Compound & Space group & Method & Result \\
\hline
Al$_2$NbZr$_3$C$_2$ & P3m1 & DFT-PBEsol & volume of the unit cell (Z = 1) 129.6 Å³; volume per atom 16.20 Å³ \\
C$_6$H$_6$Se$_4$ & P2$_1$ & rVV10 & volume of the unit cell 444.0 Å³; number of formula units Z 2 \\
PtZrHfS$_6$ & Cm & r²SCAN+rVV10 & volume of the unit cell 384.8 Å³; number of formula units Z 2 \\
ordered Hf$_{0.5}$Ti$_{1.5}$Ga & Pmc2$_1$ & DFT-r2SCAN & volume of the unit cell (12 atoms) 210.5 Å³ \\
PtPd$_2$ & C2/m & optB86b-vdW & volume of the unit cell (Z = 4) 180.2 Å³; volume per atom 15.02 Å³ \\
Pt$_3$TiS$_6$Se$_2$ & P3m1 & HSE06+D3(BJ) & volume of the unit cell (Z = 1) 218.9 Å³ \\
MnNa$_2$P$_2$O$_8$ & P4bm & PBE+U & volume of the unit cell (26 atoms) 342.7 Å³; volume per atom 13.18 Å³ \\
Ni$_2$Pd$_5$Fe$_2$Si & P4/mmm & DFT-PBEsol & volume of the unit cell (10 atoms) 130.7 Å³ \\
Mg4Zr3TiO12 & P-1 & MACE-MPA-0 (machine-learned potential) & volume of the unit cell (20 atoms) 228.6 Å³; volume per atom 11.43 Å³ \\
Be$_4$OsSi & F$\bar{4}$3m & DFT-r2SCAN & volume of the unit cell 216.0 Å³; number of atoms in the cell 24 \\
CuPtSn8 & C222 & DFT-PBEsol & volume of the unit cell (Z = 2) 468.3 Å³; volume per atom 23.41 Å³ \\
ordered LiTiPtAl$_{0.25}$Ga$_{0.75}$ & I4mm & PET-OMAD-S (machine-learned potential) & volume of the unit cell 471.6 Å³; number of atoms in the cell 32; volume per atom 14.74 Å³ \\
W$_2$VCN$_2$ & C2 & DFT-PBEsol & volume of the unit cell (12 atoms) 115.1 Å³; volume per atom 9.592 Å³ \\
Tl$_4$CsF$_5$ & I$\bar{4}$ & DFT-r2SCAN & volume of the unit cell (20 atoms) 463.2 Å³ \\
Sc & Fm-3m & AM05 & volume of the unit cell 95.13 Å³; number of atoms in the cell 4 \\
ordered In$_{0.5}$Al$_{0.5}$N & Pmc2$_1$ & DFT-PBEsol & volume of the unit cell (8 atoms) 102.0 Å³; volume per atom 12.75 Å³ \\
Sn$_6$SiC & P3m1 & HISS+SOC & volume of the unit cell (8 atoms) 220.3 Å³ \\
cesium metavanadate & Pbcm & DFT-r2SCAN & volume of the unit cell (Z = 4) 388.0 Å³ \\
PdRhY$_2$ & Fm$\bar{3}$m & DFT-r2SCAN & volume of the unit cell 330.3 Å³; number of atoms in the cell 16 \\
VSnMgO$_3$F$_3$ & P2$_1$ & DFT-r2SCAN & volume of the unit cell (18 atoms) 204.5 Å³ \\
stannite Ag2CdGeSe4 & I-42m & r²SCAN+rVV10 & volume of the unit cell (16 atoms) 416.6 Å³ \\
PbGe$_3$O$_8$ & Immm & SevenNet-0 (machine-learned potential) & volume of the unit cell (Z = 2) 262.9 Å³; volume per atom 10.96 Å³ \\
Pb$_4$AlAu$_3$Sr$_2$ & P$\bar{4}$m2 & DFT-r2SCAN & volume of the unit cell (Z = 1) 271.3 Å³ \\
ordered Ge$_{0.125}$Si$_{0.875}$ & R3 & DFT-PBEsol & volume of the unit cell (hexagonal axes, 24 atoms) 438.9 Å³; volume per atom 18.29 Å³ \\
Ba2TaN3 & C2/c & DFT-r2SCAN & volume of the unit cell (48 atoms) 973.0 Å³ \\
PdBaP & P6$_3$/mmc & MACE-MPA-0 (machine-learned potential) & volume of the unit cell 147.2 Å³; number of atoms in the cell 6; volume per atom 24.54 Å³ \\
Ag$_2$Pt$_6$LuNaB$_2$ & R3m & DFT-r2SCAN & volume of the unit cell (hexagonal axes, 36 atoms) 578.9 Å³ \\
beryllium sulfide & P$\bar{3}$m1 & rVV10 & volume of the unit cell (4 atoms) 63.55 Å³ \\
Zn$_5$MgTe$_6$ & Pmm2 & DFT-r2SCAN & volume of the unit cell (12 atoms) 352.9 Å³ \\
ordered In$_{0.25}$Ga$_{0.5}$Al$_{0.25}$Sb & R3m & PBE+D3 & volume of the unit cell (hexagonal axes, 24 atoms) 754.3 Å³ \\
TaBaO$_3$ & Pm$\bar{3}$m & MACE-MPA-0 (machine-learned potential) & volume of the unit cell 70.66 Å³; number of atoms in the cell 5 \\
ZnNdCsTe$_3$ & Cmcm & r²SCAN+rVV10 & volume of the unit cell 894.0 Å³; number of atoms in the cell 24 \\